Computed values

1. PbBa₃Te₄ in No. 63: r2SCAN+rVV10 ΔHf -1.7 eV per atom
2. FeGd₂SbO₇ in No. 74: r2SCAN+U Sb 5s PDOS per atom integrated over occupied states 0.7, barycentre of the filled part of the Sb 5s band referenced to the valence band edge Ev -8.67 eV, Sb 5p PDOS per atom integrated over occupied states 1.0, barycentre of the filled part of the Sb 5p band referenced to the valence band edge Ev -5.48 eV, O 2p PDOS per atom integrated over occupied states 5.0, barycentre of the filled part of the O 2p band referenced to the valence band edge Ev -3.03 eV
3. Nb4Ni2N in Fd-3m: r2SCAN nickel electric field gradient (Vzz) -3.55 ×10²¹ V/m², electric field gradient asymmetry η at the nickel nucleus 0.00, Ni quadrupolar coupling magnitude 13.9 MHz, highest zero-field quadrupole resonance frequency of the Ni nuclei 6.96 MHz, nitrogen electric field gradient (Vzz) 0.28 ×10²¹ V/m², electric field gradient asymmetry η at the nitrogen nucleus 0.00
4. V₂Zn₄O₉ in No. 4: r2SCAN total (electronic + ionic) dielectric constant 13